Calculations on Y4Cu3Sb8 (I-42m) with r²SCAN yield an average partial charge on yttrium by Bader partitioning of 1.69 e, an average partial charge on copper by Bader partitioning of -0.23 e and an average partial charge on antimony by Bader partitioning of -0.76 e.

Calculations on BaCaAgZn (F-43m, no. 216) with r²SCAN yield an average partial charge on barium by Bader partitioning of 1.04 e, an average partial charge on calcium by Bader partitioning of 1.30 e, an average partial charge on silver by Bader partitioning of -1.28 e and an average partial charge on zinc by Bader partitioning of -1.06 e.

With r2SCAN+rVV10, we obtain for LiTlThSe3 (Cmcm) an average partial charge on lithium by Bader partitioning of 0.87 e, an average partial charge on thallium by Bader partitioning of 0.61 e, an average partial charge on thorium by Bader partitioning of 2.23 e and an average partial charge on selenium by Bader partitioning of -1.24 e.

Calculations on C22H24N4O8 (P-1, no. 2) with r2SCAN+rVV10 yield an average partial charge on carbon by Bader partitioning of 0.50 e, an average partial charge on hydrogen by Bader partitioning of 0.15 e, an average partial charge on oxygen by Bader partitioning of -1.24 e and an average partial charge on nitrogen by Bader partitioning of -1.21 e.

Calculations on RbTbZnTe3 (Cmcm, no. 63) with r2SCAN+rVV10 yield an average partial charge on rubidium by Bader partitioning of 0.80 e, an average partial charge on terbium by Bader partitioning of 1.78 e, an average partial charge on zinc by Bader partitioning of 0.52 e and an average partial charge on tellurium by Bader partitioning of -1.03 e.

With r2SCAN+rVV10, we obtain for Ba8P3NBr4 (R-3m, no. 166) an average partial charge on barium by Bader partitioning of 1.36 e, an average partial charge on phosphorus by Bader partitioning of -1.87 e, an average partial charge on nitrogen by Bader partitioning of -1.90 e and an average partial charge on bromine by Bader partitioning of -0.84 e.

Calculations on Na2SeS (P-6m2) with r²SCAN yield an average partial charge on sodium by Bader partitioning of 0.86 e, an average partial charge on selenium by Bader partitioning of -0.85 e and an average partial charge on sulfur by Bader partitioning of -0.86 e.

With r²SCAN, we obtain for SrMgPdGa2 (Imm2, no. 44) an average partial charge on strontium by Bader partitioning of 1.37 e, an average partial charge on magnesium by Bader partitioning of 1.47 e, an average partial charge on palladium by Bader partitioning of -1.47 e and an average partial charge on gallium by Bader partitioning of -0.69 e.

Calculations on Sr3Pd2Ag (Pnma) with r²SCAN yield an average partial charge on strontium by Bader partitioning of 1.28 e, an average partial charge on palladium by Bader partitioning of -1.53 e and an average partial charge on silver by Bader partitioning of -0.78 e.

Calculations on Pd5In2Sb (I4/mmm, no. 139) with r²SCAN yield an average partial charge on palladium by Bader partitioning of -0.36 e, an average partial charge on indium by Bader partitioning of 0.70 e and an average partial charge on antimony by Bader partitioning of 0.41 e.

Calculations on Cu15Al4Ge (P4/mmm, no. 123) with r²SCAN yield an average partial charge on copper by Bader partitioning of -0.42 e, an average partial charge on aluminum by Bader partitioning of 1.61 e and an average partial charge on germanium by Bader partitioning of -0.13 e.

Calculations on NaNbCl6 (P2_1/c, no. 14) with r2SCAN+rVV10 yield an average partial charge on sodium by Bader partitioning of 0.89 e, an average partial charge on niobium by Bader partitioning of 2.45 e and an average partial charge on chlorine by Bader partitioning of -0.56 e.

Calculations on Y6NiSi2S14 (P3, no. 143) with r²SCAN yield an average partial charge on yttrium by Bader partitioning of 2.05 e, an average partial charge on nickel by Bader partitioning of 0.83 e, an average partial charge on silicon by Bader partitioning of 2.72 e and an average partial charge on sulfur by Bader partitioning of -1.33 e.

Calculations on Fe3Rh2Pt3 (Immm, no. 71) with r²SCAN yield an average partial charge on iron by Bader partitioning of 0.83 e, an average partial charge on rhodium by Bader partitioning of -0.18 e and an average partial charge on platinum by Bader partitioning of -0.71 e.

With r2SCAN+rVV10, we obtain for KTaI6 (F-43m, no. 216) an average partial charge on potassium by Bader partitioning of 0.89 e, an average partial charge on tantalum by Bader partitioning of 1.94 e and an average partial charge on iodine by Bader partitioning of -0.47 e.

With r²SCAN, we obtain for La2FeCo3 (Cm, no. 8) an average partial charge on lanthanum by Bader partitioning of 1.04 e, an average partial charge on iron by Bader partitioning of -0.23 e and an average partial charge on cobalt by Bader partitioning of -0.62 e.

Calculations on Pt6GaSi (I-42m) with r²SCAN yield an average partial charge on platinum by Bader partitioning of -0.44 e, an average partial charge on gallium by Bader partitioning of 1.00 e and an average partial charge on silicon by Bader partitioning of 1.64 e.

With r2SCAN+rVV10, we obtain for CsCl-type ThSb an average partial charge on thorium by Bader partitioning of 1.43 e and an average partial charge on antimony by Bader partitioning of -1.43 e.

With r²SCAN, we obtain for Zr4AlC2P (P-6m2, no. 187) an average partial charge on zirconium by Bader partitioning of 1.72 e, an average partial charge on aluminum by Bader partitioning of -0.98 e, an average partial charge on carbon by Bader partitioning of -2.16 e and an average partial charge on phosphorus by Bader partitioning of -1.56 e.

Calculations on CrPt6Al (P4/mmm, no. 123) with r²SCAN yield an average partial charge on chromium by Bader partitioning of 1.18 e, an average partial charge on platinum by Bader partitioning of -0.56 e and an average partial charge on aluminum by Bader partitioning of 2.18 e.

Calculations on Sn2ICl3 (C2/m, no. 12) with r2SCAN+rVV10 yield an average partial charge on tin by Bader partitioning of 1.24 e, an average partial charge on iodine by Bader partitioning of -0.48 e and an average partial charge on chlorine by Bader partitioning of -0.67 e.

Calculations on SrMgIn2Al (I-4m2) with r²SCAN yield an average partial charge on strontium by Bader partitioning of 1.38 e, an average partial charge on magnesium by Bader partitioning of 1.44 e, an average partial charge on indium by Bader partitioning of -1.51 e and an average partial charge on aluminum by Bader partitioning of 0.21 e.

With r2SCAN+rVV10, we obtain for Cs2SrCu2Cl6 (C2/m, no. 12) an average partial charge on cesium by Bader partitioning of 0.88 e, an average partial charge on strontium by Bader partitioning of 1.60 e, an average partial charge on copper by Bader partitioning of 0.59 e and an average partial charge on chlorine by Bader partitioning of -0.76 e.

Calculations on Sr2Pt4Zn3Sn (P-4m2) with r²SCAN yield an average partial charge on strontium by Bader partitioning of 1.44 e, an average partial charge on platinum by Bader partitioning of -1.14 e, an average partial charge on zinc by Bader partitioning of 0.35 e and an average partial charge on tin by Bader partitioning of 0.60 e.

With r2SCAN+rVV10, we obtain for Fr2ZrBr6 (Fm-3m) an average partial charge on francium by Bader partitioning of 0.87 e, an average partial charge on zirconium by Bader partitioning of 2.28 e and an average partial charge on bromine by Bader partitioning of -0.67 e.

Calculations on CoNiRh14 (Amm2, no. 38) with r²SCAN yield an average partial charge on cobalt by Bader partitioning of 0.48 e, an average partial charge on nickel by Bader partitioning of 0.21 e and an average partial charge on rhodium by Bader partitioning of -0.05 e.

With r²SCAN, we obtain for FeSi2 (Fm-3m) an average partial charge on iron by Bader partitioning of -0.78 e and an average partial charge on silicon by Bader partitioning of 0.39 e.

Calculations on CsRb2HfBr8 (P2/m) with r2SCAN+rVV10 yield an average partial charge on cesium by Bader partitioning of 0.88 e, an average partial charge on rubidium by Bader partitioning of 0.84 e, an average partial charge on hafnium by Bader partitioning of 2.32 e and an average partial charge on bromine by Bader partitioning of -0.61 e.

With r²SCAN, we obtain for Tl3SrCd2F9 (P-3m1) an average partial charge on thallium by Bader partitioning of 0.88 e, an average partial charge on strontium by Bader partitioning of 1.71 e, an average partial charge on cadmium by Bader partitioning of 1.49 e and an average partial charge on fluorine by Bader partitioning of -0.81 e.

Calculations on Y2RhGe3 (Pmm2) with r²SCAN yield an average partial charge on yttrium by Bader partitioning of 1.74 e, an average partial charge on rhodium by Bader partitioning of -1.24 e and an average partial charge on germanium by Bader partitioning of -0.75 e.

Calculations on Cs2LiVO4 (Cmc2_1, no. 36) with r²SCAN yield an average partial charge on cesium by Bader partitioning of 0.86 e, an average partial charge on lithium by Bader partitioning of 0.89 e, an average partial charge on vanadium by Bader partitioning of 2.21 e and an average partial charge on oxygen by Bader partitioning of -1.21 e.

Calculations on Ba3SeS2 (Immm, no. 71) with r2SCAN+rVV10 yield an average partial charge on barium by Bader partitioning of 1.45 e, an average partial charge on selenium by Bader partitioning of -1.43 e and an average partial charge on sulfur by Bader partitioning of -1.47 e.